Simulation summary

We ran DFT-r2SCAN on ordered HgGe0.5Si0.5P2 in I-4, #82 and found that its 16 component of the elastic stiffness tensor in Voigt notation is 0.7 GPa.
We ran DFT-r2SCAN on Ba3TeO6 (barium orthotellurate) in R-3, #148 and found that its 15 component of the elastic stiffness tensor in Voigt notation is 3.7 GPa.
When C10H8CdCl2N2 in Pban, #50 is calculated with r2SCAN+rVV10, the 11 component of the elastic stiffness tensor in Voigt notation is 141 GPa, the 12 component of the elastic stiffness tensor in Voigt notation is 7.5 GPa, the 13 component of the elastic stiffness tensor in Voigt notation is 9.1 GPa, the 22 component of the elastic stiffness tensor in Voigt notation is 34.6 GPa, the 23 component of the elastic stiffness tensor in Voigt notation is 10.9 GPa and the 33 component of the elastic stiffness tensor in Voigt notation is 29.3 GPa.
When GaCoMn2N in C2/m, #12 is calculated with DFT-r2SCAN, the 11 component of the elastic stiffness tensor in Voigt notation is 232 GPa, the 12 component of the elastic stiffness tensor in Voigt notation is 92.3 GPa, the 13 component of the elastic stiffness tensor in Voigt notation is 73.2 GPa, the 22 component of the elastic stiffness tensor in Voigt notation is 237 GPa, the 23 component of the elastic stiffness tensor in Voigt notation is 83.2 GPa and the 33 component of the elastic stiffness tensor in Voigt notation is 260 GPa.
We ran DFT-r2SCAN on Ho2O2(SO4) (holmium oxysulfate) in C2/c, #15 and found that its 11 component of the elastic stiffness tensor in Voigt notation is 190 GPa, its 12 component of the elastic stiffness tensor in Voigt notation is 117 GPa, its 13 component of the elastic stiffness tensor in Voigt notation is 100 GPa, its 22 component of the elastic stiffness tensor in Voigt notation is 239 GPa, its 23 component of the elastic stiffness tensor in Voigt notation is 88.6 GPa and its 33 component of the elastic stiffness tensor in Voigt notation is 220 GPa.
When Al6Ag6Mg in P6/mmm, #191 is calculated with DFT-r2SCAN, the 11 component of the elastic stiffness tensor in Voigt notation is 121 GPa, the 12 component of the elastic stiffness tensor in Voigt notation is 71.3 GPa, the 13 component of the elastic stiffness tensor in Voigt notation is 61.3 GPa, the 33 component of the elastic stiffness tensor in Voigt notation is 166 GPa and the 44 component of the elastic stiffness tensor in Voigt notation is 11.3 GPa.
We ran DFT-r2SCAN on Sr8PdPtAu2 in P2/m and found that its 46 component of the elastic stiffness tensor in Voigt notation is -1.5 GPa.
When Pt2Ir2Rh in C2/m, #12 is calculated with DFT-r2SCAN, the 46 component of the elastic stiffness tensor in Voigt notation is -2.5 GPa.